DFT results

GaCaSiH (space group P3m1) / r2SCAN / D_calc 3.39 g/cc / energy above the lowest-energy combination of other phases 16 meV/atom / crystal binding energy relative to isolated atoms 3.44 eV/atom
RhTaAs (space group Pnma) / r2SCAN / D_calc 12.97 g/cc / energy above the lowest-energy combination of other phases 118 meV/atom / crystal binding energy relative to isolated atoms 5.94 eV/atom / density of states at the Fermi level 0.56 per eV per atom
NiZr6Te2 (space group P-62m) / r2SCAN / D_calc 7.48 g/cc / energy above the lowest-energy combination of other phases -52 meV/atom / crystal binding energy relative to isolated atoms 5.47 eV/atom / density of states at the Fermi level 0.50 per eV per atom
sodium manganese dioxide (space group I41/amd) / r2SCAN+U / D_calc 4.29 g/cc [measured: NaMnO2 (β, Pmmn): density 4.2 g/cm³]
orthorhombic perovskite calcium hafnate / r2SCAN+rVV10 / D_calc 7.03 g/cc / energy above the lowest-energy combination of other phases -38 meV/atom / crystal binding energy relative to isolated atoms 7.20 eV/atom
V2CeSi2N (space group P4/mmm) / PBE / D_calc 5.94 g/cc / energy above the lowest-energy combination of other phases -32 meV/atom / crystal binding energy relative to isolated atoms 5.81 eV/atom / density of states at the Fermi level 1.00 per eV per atom
AlSI (space group Pca21) / r2SCAN / D_calc 3.16 g/cc / energy above the lowest-energy combination of other phases -27 meV/atom / crystal binding energy relative to isolated atoms 3.66 eV/atom
wolframite-type scandium tantalate / PBE / D_calc 6.73 g/cc / energy above the lowest-energy combination of other phases -54 meV/atom / crystal binding energy relative to isolated atoms 7.31 eV/atom
Cd2SnSe4 (space group I-4) / r2SCAN+rVV10 / D_calc 5.55 g/cc / energy above the lowest-energy combination of other phases 13 meV/atom / crystal binding energy relative to isolated atoms 3.01 eV/atom
Sc2Sr3O5Br2 (space group I4/mmm) / r2SCAN+rVV10 / D_calc 4.71 g/cc / energy above the lowest-energy combination of other phases 1 meV/atom / crystal binding energy relative to isolated atoms 5.93 eV/atom
Pd2Na2O3 (space group P-1) / r2SCAN / D_calc 5.76 g/cc / crystal binding energy relative to isolated atoms 3.74 eV/atom
Sn4CuIr2P (space group I-42m) / r2SCAN / D_calc 7.66 g/cc / energy above the lowest-energy combination of other phases 658 meV/atom / crystal binding energy relative to isolated atoms 3.99 eV/atom / density of states at the Fermi level 0.44 per eV per atom
Zn5MgO6 (space group Cm) / r2SCAN / D_calc 5.25 g/cc / energy above the lowest-energy combination of other phases 27 meV/atom / crystal binding energy relative to isolated atoms 4.01 eV/atom
YLi3P2 (space group P-3m1) / r2SCAN / D_calc 2.95 g/cc / energy above the lowest-energy combination of other phases -5 meV/atom / crystal binding energy relative to isolated atoms 3.76 eV/atom
Fe2MgF7 (space group P1) / r2SCAN+U / D_calc 3.81 g/cc
Tl4CsCl5 (space group I4/m) / PBE / D_calc 5.10 g/cc / energy above the lowest-energy combination of other phases 5 meV/atom / crystal binding energy relative to isolated atoms 2.83 eV/atom
SnMnF4 (space group Cc) / r2SCAN / D_calc 4.85 g/cc / energy above the lowest-energy combination of other phases 86 meV/atom / crystal binding energy relative to isolated atoms 4.23 eV/atom
alpha-Al4SiC4 / r2SCAN / D_calc 3.03 g/cc / energy above the lowest-energy combination of other phases 149 meV/atom / crystal binding energy relative to isolated atoms 5.59 eV/atom [measured: density 3.03 g/cm³ (hexagonal)]
TiCrCsCl6 (space group Imma) / PBE / D_calc 2.81 g/cc / crystal binding energy relative to isolated atoms 3.59 eV/atom / density of states at the Fermi level 0.44 per eV per atom
YbCaN (space group P3m1) / r2SCAN+rVV10 / D_calc 5.77 g/cc / energy above the lowest-energy combination of other phases 59 meV/atom / crystal binding energy relative to isolated atoms 4.14 eV/atom / density of states at the Fermi level 1.51 per eV per atom
BiRhZr (space group F-43m) / r2SCAN+rVV10 / D_calc 10.29 g/cc / energy above the lowest-energy combination of other phases -226 meV/atom / crystal binding energy relative to isolated atoms 5.62 eV/atom
InLa2Si2 (space group Pbam) / r2SCAN / D_calc 5.81 g/cc / energy above the lowest-energy combination of other phases -25 meV/atom / crystal binding energy relative to isolated atoms 4.69 eV/atom / density of states at the Fermi level 0.36 per eV per atom
Pt2Be3Se5 (space group I-4m2) / r2SCAN / D_calc 7.11 g/cc / energy above the lowest-energy combination of other phases 31 meV/atom / crystal binding energy relative to isolated atoms 4.24 eV/atom
HfGa5Sm3O14 (space group P1) / r2SCAN / D_calc 6.82 g/cc / energy above the lowest-energy combination of other phases 64 meV/atom
Be2MgN2 (space group P-3m1) / r2SCAN / D_calc 3.09 g/cc / energy above the lowest-energy combination of other phases -93 meV/atom / crystal binding energy relative to isolated atoms 4.99 eV/atom
hawleyite (cadmium sulfide), under biaxial strain of +2.25% in the (110) plane / PBEsol / D_calc 4.752 g/cc / average distance from each atom to its closest neighbor 2.537 Å / minimum first-shell distance around S 2.537 Å / longest S bond length in the first coordination shell 2.547 Å / out-of-plane strain ε⊥ for the (110) orientation -2.191 % [measured: unstrained CdS (cubic, F-43m): density 4.82 g/cm³]
CrB-type strontium monosilicide (space group Cmcm) / r2SCAN / D_calc 3.47 g/cc / crystal binding energy relative to isolated atoms 3.78 eV/atom / density of states at the Fermi level 0.28 per eV per atom [measured: density 3.39 g/cm³ (CrB type (CaSi isotype), single crystal)]
Pt5Mg3O12 (space group Immm) / r2SCAN / D_calc 9.26 g/cc / crystal binding energy relative to isolated atoms 4.71 eV/atom
PdLi6Br8 (space group I4/mmm), spin-unpolarized / r2SCAN / D_calc 3.95 g/cc / crystal binding energy relative to isolated atoms 3.06 eV/atom
Co2WGa (space group Fm-3m) / r2SCAN / D_calc 12.24 g/cc / energy above the lowest-energy combination of other phases 74 meV/atom / crystal binding energy relative to isolated atoms 5.09 eV/atom / density of states at the Fermi level 0.43 per eV per atom
KNbSe2 (space group P63/mmc) / PBE / D_calc 5.17 g/cc / energy above the lowest-energy combination of other phases 29 meV/atom / crystal binding energy relative to isolated atoms 4.28 eV/atom
SiNF (space group P3m1) / r2SCAN+rVV10 / D_calc 3.00 g/cc / crystal binding energy relative to isolated atoms 5.61 eV/atom